DFT results

Within HSE06, Ge on In's site in amorphous In2O3 (mean over sites) (remark: this method failed its lab check; a learned potential made the glass; only 1 of 6 sites gave a value) is found to have a U_eff (q = 0) of -1.17 eV.